First-principles data

## Al1 Ni2 Ti3 (space group #227)
GGA-PBEsol results
magnetic moment: 0.00 μB/formula unit

## Rh4 Sb1 Sn1 (space group #63)
r²SCAN results
magnetic moment: 0.00 μB/formula unit

## Co2 Ni1 Ru3 (space group #38)
r²SCAN results
remark: another spin order may be lower
magnetic moment: 3.89 μB/formula unit

## Suzuki-type Na6MnCl8
HSE06 results
remark: other calculations of this phase find no net moment
magnetic moment: 5.00 μB/formula unit

## Y4SeS2 (space group R-3m)
r²SCAN results
magnetic moment: 0.00 μB/formula unit

## Al1 Co4 Fe6 Mn1 (space group #51)
r²SCAN results
magnetic moment: 0.00 μB/formula unit

## Al7 Ni3 (space group #229)
r²SCAN results
magnetic moment: 0.00 μB/formula unit

## Ca3 Pb1 (space group #221)
GGA-PBE results
magnetic moment: 0.00 μB/formula unit

## Co2 Ni4 Pd1 Pt1 (space group #47)
PBEsol+SOC results
remark: another spin order may be lower
magnetic moment: 6.99 μB/formula unit

## O8 Ti1 V2 W1 (space group #65)
GGA-PBE results
remark: another spin order may be lower
magnetic moment: 3.37 μB/formula unit

## Cr1 Cs1 P2 S7 (space group #5)
r²SCAN results
magnetic moment: 0.00 μB/formula unit

## Bi3 Cu3 Ni2 (space group #63)
r2SCAN+rVV10 results
magnetic moment: 0.00 μB/formula unit

## MnAl2Sb2(PO4)6 (space group P21/c)
r2SCAN+U results
magnetic moment: 5.00 μB/formula unit

## Mn1 Pt3 (space group #123)
AM05 results
remark: not the ground state
magnetic moment: 0.00 μB/formula unit

## Cl2 H2 Si1 (space group #36)
r2SCAN+D4 results
magnetic moment: 0.00 μB/formula unit

## antiperovskite Fe3CuN
TASK results
magnetic moment: 8.17 μB/formula unit